{"compound": "orthorhombic PtCs2N2", "space_group": "Immm, orthorhombic", "method": "r2SCAN+rVV10", "unit-cell volume (10 atoms) [Å³]": 277.2, "volume per atom [Å³]": 27.72}
{"compound": "tetragonal GaPtSc2", "space_group": "P4/mmm, tetragonal", "method": "MACE-MPA-0 (machine-learned potential)", "unit-cell volume (4 atoms) [Å³]": 73.85}
{"compound": "Mn3GeTe4", "space_group": "I-42m", "method": "PET-OMat-S (machine-learned potential)", "remark": "not the ground state", "unit-cell volume [Å³]": 527.2, "number of atoms in the cell": 16}
{"compound": "hexagonal IrSc6Te2", "space_group": "P-62m, hexagonal", "method": "r2SCAN", "unit-cell volume [Å³]": 199.2, "number of atoms in the cell": 9}
{"compound": "monoclinic As4Se5", "space_group": "P21/m, monoclinic", "method": "rev-vdW-DF2", "unit-cell volume (Z = 2) [Å³]": 488.2}
{"compound": "orthorhombic ordered AuAl0.5Ga0.5Se2", "space_group": "I222, orthorhombic", "method": "PET-MAD-S 1.6+D3(BJ) (machine-learned potential)", "unit-cell volume (16 atoms) [Å³]": 383.4, "volume per atom [Å³]": 23.96}
{"compound": "C15 Pt2Ca", "method": "r2SCAN+rVV10", "unit-cell volume [Å³]": 442.6, "number of formula units Z": 8}
{"compound": "orthorhombic RhCo2W", "space_group": "Amm2, orthorhombic", "method": "r2SCAN", "unit-cell volume (16 atoms) [Å³]": 201.0, "volume per atom [Å³]": 12.56}
{"compound": "cubic FeMn3", "space_group": "Pm-3m, cubic", "method": "PET-OMat-S (machine-learned potential)", "unit-cell volume (4 atoms) [Å³]": 45.12}
{"compound": "cubic InCoIrSc", "space_group": "F-43m, cubic", "method": "HSE06", "unit-cell volume [Å³]": 250.5, "number of atoms in the cell": 16}
{"compound": "trigonal ZnMgO2", "space_group": "P3m1, trigonal", "method": "r2SCAN+rVV10", "unit-cell volume [Å³]": 46.87, "number of formula units Z": 1}
{"compound": "triclinic InAlZn2Ag2Se6", "space_group": "P1, triclinic", "method": "HSE12s", "unit-cell volume [Å³]": 303.3, "number of formula units Z": 1, "volume per atom [Å³]": 25.27}
{"compound": "Cs2NaInCl6", "space_group": "Fm-3m", "method": "PBEsol", "unit-cell volume (Z = 4) [Å³]": 1157}
{"compound": "orthorhombic TlSbO3", "space_group": "Pbcm, orthorhombic", "method": "r2SCAN+rVV10", "unit-cell volume [Å³]": 336.0, "number of atoms in the cell": 20, "volume per atom [Å³]": 16.80}
{"compound": "tetragonal LaB2C2", "space_group": "I4/mcm, tetragonal", "method": "HSE06", "unit-cell volume (Z = 4) [Å³]": 229.7, "volume per atom [Å³]": 11.48}
{"compound": "tetragonal Ir4MoHf5", "space_group": "P4/mmm, tetragonal", "method": "HSE06", "unit-cell volume [Å³]": 175.4, "number of atoms in the cell": 10}
{"compound": "orthorhombic Ge2Se3", "space_group": "Pnma, orthorhombic", "method": "r2SCAN+rVV10", "unit-cell volume [Å³]": 472.9, "number of formula units Z": 4}
{"compound": "hexagonal WC", "method": "PBE", "unit-cell volume [Å³]": 21.05, "number of atoms in the cell": 2}
{"compound": "orthorhombic Ni2Ge", "method": "PBE", "unit-cell volume [Å³]": 143.8, "number of atoms in the cell": 12}
{"compound": "K2PtS2", "space_group": "Immm", "method": "PBEsol", "unit-cell volume [Å³]": 236.1, "number of formula units Z": 2, "volume per atom [Å³]": 23.61}
{"compound": "monoclinic PbNa2Cs2Si11As10P2", "space_group": "Pm, monoclinic", "method": "r2SCAN", "unit-cell volume (28 atoms) [Å³]": 782.3}
{"compound": "monoclinic HgAgLiSiS4", "space_group": "Pc, monoclinic", "method": "PBEsol", "unit-cell volume [Å³]": 338.3, "number of atoms in the cell": 16, "volume per atom [Å³]": 21.14}
{"compound": "tetragonal Al2Ga8RhIr", "space_group": "I422, tetragonal", "method": "r2SCAN", "unit-cell volume [Å³]": 396.3, "number of formula units Z": 2}
{"compound": "Ca2PbSnTe4", "space_group": "R-3m", "method": "r2SCAN", "unit-cell volume (hexagonal axes) [Å³]": 802.3, "number of atoms in the cell": 24, "volume per atom [Å³]": 33.43}